Simulation summary

We ran r²SCAN+rVV10 on mercury nickel sulfide (HgNiS2) in P21/c and found that its density is 7.28 g/cm³, its energy above competing phases is 77 meV/atom and its cohesive energy is 3.25 eV/atom.
When As2Te in P-3m1 is calculated with r²SCAN+D4, the density is 6.12 g/cm³, the energy above competing phases is 53 meV/atom and the states at Fermi level is 0.05 per eV per atom.
When potassium silver molybdenum sulfide (KAgMoS4) in I-4 is calculated with r²SCAN, the density is 3.31 g/cm³, the energy above competing phases is 58 meV/atom and the cohesive energy is 3.77 eV/atom.
We ran r²SCAN+U on monoclinic vanadium(III) oxide and found that its density is 4.91 g/cm³ and its energy above competing phases is -47 meV/atom. When V2O3 (corundum, R-3c) is measured, the density is 5.0216 g/cm³ (298 K, X-ray diffraction).
We ran PBEsol on ordered Ba0.75Sr0.25Te in Pm-3m and found that its density is 5.170 g/cm³, its mean distance to the nearest neighbour is 3.436 Å, its lattice constant a is 6.871 Å, its mean distance from Ba to its 6 nearest neighbours is 3.436 Å and its mean distance from Sr to its 6 nearest neighbours is 3.436 Å.
When CrB-type HfAl is calculated with r²SCAN, the density is 9.09 g/cm³, the energy above competing phases is 12 meV/atom, the cohesive energy is 5.43 eV/atom and the states at Fermi level is 0.51 per eV per atom. Measurements on it find a density of 9.07 g/cm³ (Bf type, powder, X-ray density from cell).
We ran r²SCAN on Ti3ON2 in Immm and found that its density is 5.42 g/cm³, its energy above competing phases is 39 meV/atom, its cohesive energy is 6.60 eV/atom and its states at Fermi level is 0.45 per eV per atom.
When copper manganese iron sulfide (Cu2MnFeS4) in Pmn21 is calculated with r²SCAN, the density is 4.10 g/cm³, the cohesive energy is 4.03 eV/atom and the states at Fermi level is 0.432 per eV per atom.
When pyrochlore KTO is calculated with r²SCAN, the density is 6.02 g/cm³, the energy above competing phases is 47 meV/atom and the cohesive energy is 6.35 eV/atom. As measured, KTaO3 (perovskite, Pm-3m) has a density of 6.97 g/cm³.
We ran r²SCAN+rVV10 on rubidium lithium vanadium sulfide (Rb2LiVS4) in Fddd and found that its density is 2.73 g/cm³, its energy above competing phases is -20 meV/atom and its cohesive energy is 3.95 eV/atom.
We ran r²SCAN on CaPtH3 in Pm-3m and found that its density is 7.71 g/cm³, its energy above competing phases is 37 meV/atom, its cohesive energy is 3.57 eV/atom and its states at Fermi level is 0.13 per eV per atom.
When cesium molybdenum bromide (Cs3Mo2Br9) in P63/mmc is calculated with r²SCAN+rVV10, the density is 4.74 g/cm³, the energy above competing phases is -44 meV/atom and the cohesive energy is 3.38 eV/atom.
When Ti2WB2C2 in P-6m2 is calculated with r²SCAN+rVV10, the density is 7.97 g/cm³, the cohesive energy is 7.23 eV/atom and the states at Fermi level is 0.45 per eV per atom.
We ran r²SCAN+rVV10 on YTaBr8 in I-4 and found that its density is 5.52 g/cm³ and its cohesive energy is 3.78 eV/atom.
When barium lanthanum copper oxide (Ba2La2Cu4O9) in P4mm is calculated with r²SCAN, the density is 6.59 g/cm³, the energy above competing phases is 38 meV/atom, the cohesive energy is 5.24 eV/atom and the states at Fermi level is 0.11 per eV per atom.
When RbVF3 in Pm-3m is calculated with r²SCAN+rVV10, the density is 4.47 g/cm³, the energy above competing phases is -28 meV/atom and the cohesive energy is 4.82 eV/atom.